Crystal & Space group & Theory & Remark & Result \\
\hline
trigonal Sr$_{2}$VSnS$_{6}$ & P-3m1 & PBE & another spin order may be lower & net magnetic moment 1.00 μB/formula unit \\
V2H & C222 & r2SCAN & - & total magnetic moment 0.00 μB per formula unit \\
Cs2BiInBr6 & R-3 & r2SCAN+rVV10 & - & net magnetic moment 0.00 μB per formula unit \\
triclinic Ag$_{9}$Cu$_{3}$V$_{4}$O$_{16}$ & P1 & r2SCAN & - & total spin moment per formula unit 0.00 μB \\
rhombohedral La$_{3}$Se$_{2}$F$_{2}$ & R-3m & r2SCAN & - & total spin moment 0.00 μB/formula unit \\
orthorhombic Li$_{3}$SrAlS$_{4}$ & I222 & r2SCAN+rVV10 & - & magnetic moment 0.00 μB/formula unit \\
tetragonal Ti$_{3}$CoRh$_{2}$ & P4/mmm & HISS & doubtful; other calculations of this phase find no net moment & total spin moment 1.06 μB per formula unit \\
ScMnRh2 & P4/mmm & r2SCAN & - & magnetic moment 4.6 μB/formula unit \\